{"formula": "B2NP", "sg": "Pmn21", "case": "(100) surface, 4.3 Å film", "xc": "r²SCAN+D3(BJ)-ATM", "E_vac − E_VBM [eV]": 6.13}
{"formula": "Ca2AuN(110) surface", "sg": "Cmcm, No. 63", "case": "3.4 Å thick layer", "xc": "DFT-LDA", "E_vac − E_VBM [eV]": 2.96}
{"formula": "PdSnSe4", "sg": "C2/m, No. 12", "case": "2D slab, N = 2 layers", "xc": "DFT-LDA", "E_vac − E_VBM [eV]": 5.74}
{"formula": "Sr2Sn(001) surface", "sg": "Pnma, No. 62", "case": "15.0 Å thick layer", "xc": "HSEsol", "E_vac − E_VBM [eV]": 2.67}
{"formula": "C7H7LaN2O8(11-2) surface", "sg": "P-1, No. 2", "case": "terminated by H (out of H2O2) over HO (out of H2O), H (out of H2O), H, HO2 (out of H2O2) and H, from the bulk band edges", "xc": "HSE", "E_vac − E_VBM [eV]": 7.57}
{"formula": "C10H10N8Ni", "sg": "P-1", "case": "(110) surface, ending in H over half a plane of C6H4N6, C, HN, C, H, Ni, H, N, CHN, H, CH, C3HN2, C3HN2, CH, H, CHN, N, H, Ni, H, C, HN, C, H, C6H4N6, H, C and N, from the bulk band edges", "xc": "r²SCAN+rVV10", "E_vac − E_VBM [eV]": 5.58}
{"formula": "Cs2MnSnTe4(001) surface", "sg": "Fddd, No. 70", "case": "terminated by Cs over 2 Te, from the bulk band edges", "xc": "HSE", "E_vac − E_VBM [eV]": 4.89}
{"formula": "BaSbF5(010) surface", "sg": "Pbcm, No. 57", "case": "terminated by 2 F over Sb, from the bulk band edges", "xc": "r²SCAN", "E_vac − E_VBM [eV]": 7.23}
{"formula": "LaTa3O9(001) surface", "sg": "Pnma, No. 62", "case": "terminated by 2 Ta over O, from the bulk band edges", "xc": "HSE", "E_vac − E_VBM [eV]": 6.61}
{"formula": "LiBa2GaS4(10-4) surface", "sg": "P2_1/m, No. 11", "case": "terminated by a half layer of LiBa2GaS4 over LiBa2GaS4, from the bulk band edges", "xc": "HSE", "E_vac − E_VBM [eV]": 4.94}
{"formula": "layered LiRhO2", "sg": "R-3m", "case": "(10-17) surface, ending in half a plane of Li over O, from the bulk band edges", "xc": "HSE", "E_vac − E_VBM [eV]": 5.03}
{"formula": "LaSiAs3(110) surface", "sg": "Pna2_1, No. 33", "case": "terminated by La over LaAs, from the bulk band edges", "xc": "r²SCAN", "E_vac − E_VBM [eV]": 4.27}
{"formula": "tetragonal YOCl", "sg": "P4/nmm", "case": "(100) surface, 3.9 Å film", "xc": "DFT-LDA", "E_vac − E_VBM [eV]": 7.52}
{"formula": "tetragonal spinel Mn2TiO4(100) surface", "case": "terminated by a half layer of O over 2 Mn, from the bulk band edges", "xc": "r²SCAN+U", "E_vac − E_VBM [eV]": 4.20}
{"formula": "orthorhombic SiAs2", "case": "2D slab, N = 2 layers", "xc": "TASK", "E_vac − E_VBM [eV]": 5.38}
{"formula": "MgCdGe2P4(001) surface", "sg": "I-4, No. 82", "case": "terminated by a half layer of CdGe over 2 P, from the bulk band edges", "xc": "r²SCAN", "E_vac − E_VBM [eV]": 4.95}
{"formula": "IrPTe(001) surface", "sg": "P2_1/c, No. 14", "case": "12.1 Å thick layer", "xc": "GGA-PBEsol", "E_vac − E_VBM [eV]": 4.77}
{"formula": "GaAl3P3As", "case": "(11-20)-cut slab, ca. 10 Å thick, in the ordered crystal's own setting", "xc": "HISS+SOC", "E_vac − E_VBM [eV]": 6.30}
{"formula": "CuScS2(100) surface", "sg": "Pnma, No. 62", "xc": "r²SCAN", "E_vac − E_VBM [eV]": 5.94}
{"formula": "hexagonal perovskite RbNiCl3(10-10) surface", "case": "terminated by Rb over Cl, from the bulk band edges", "xc": "r²SCAN+U", "E_vac − E_VBM [eV]": 6.31}
{"formula": "orthorhombic SrPbO3", "sg": "Pnma", "case": "(010) surface, ending in half a plane of O over SrO, from the bulk band edges", "xc": "HSE", "E_vac − E_VBM [eV]": 6.25}
{"formula": "CaCu2S2(10-11) surface", "sg": "P-3m1, No. 164", "xc": "r²SCAN", "E_vac − E_VBM [eV]": 3.92}
{"formula": "Bi3GaO6(010) surface", "sg": "Cmc2_1, No. 36", "case": "terminated by 2 O over O, from the bulk band edges", "xc": "HSE", "E_vac − E_VBM [eV]": 6.73}
{"formula": "BaPr2NiO5", "sg": "Immm", "case": "(010) surface, ending in 2 O over BaPr2NiO, from the bulk band edges", "xc": "r²SCAN+U", "remark": "4f levels left out", "E_vac − E_VBM [eV]": 5.37}
{"formula": "InGa3N4", "sg": "I-42m", "case": "(102) surface", "xc": "r²SCAN", "E_vac − E_VBM [eV]": 5.69}
{"formula": "(H3O)CdCl3(101) surface", "sg": "Pnma, No. 62", "case": "terminated by Cl over 2 Cl, from the bulk band edges", "xc": "HSE", "E_vac − E_VBM [eV]": 8.45}
{"formula": "ZrAuIn(311) surface", "sg": "F-43m, No. 216", "case": "terminated by In over Zr, from the bulk band edges", "xc": "HSE", "E_vac − E_VBM [eV]": 4.47}
{"formula": "ZnB3O4(OH)3", "sg": "P21/c", "case": "(011) surface, ending in H (out of ZnH) over half a plane of H, O, Zn (out of ZnH) and BO2H, from the bulk band edges", "xc": "HSE", "E_vac − E_VBM [eV]": 7.92}
{"formula": "SnGe2Si2(001) surface", "sg": "C2/m, No. 12", "case": "11.0 Å thick hydrogen-passivated film", "xc": "DFT-LDA", "E_vac − E_VBM [eV]": 4.61}
{"formula": "SrCa3IrO6(11-1) surface", "sg": "C2, No. 5", "case": "terminated by Ca2O over O, from the bulk band edges", "xc": "HSE", "E_vac − E_VBM [eV]": 3.99}
{"formula": "K2LiAlH6(0001) surface", "sg": "R-3m, No. 166", "case": "terminated by a half layer of Li over KH3, from the bulk band edges", "xc": "r²SCAN", "E_vac − E_VBM [eV]": 2.82}
{"formula": "Ba3Sc2WO9(01-11) surface", "sg": "P-3m1, No. 164", "case": "terminated by Sc2WO6 over O, from the bulk band edges", "xc": "HSE", "E_vac − E_VBM [eV]": 6.58}